When Y6SbSe5 [C2/m] is calculated with r2SCAN+rVV10, the ΔE_hull is 5 meV/atom, the E_coh is 5.47 eV atom⁻¹, the total DOS at the Fermi energy is 0.43 per eV per atom, the bare Sommerfeld coefficient is 12.2 mJ/(mol K²), the crystallographic density D_x is 5.90 g cm⁻³ and the formation energy per atom including spin-orbit coupling is -1.934 eV atom⁻¹.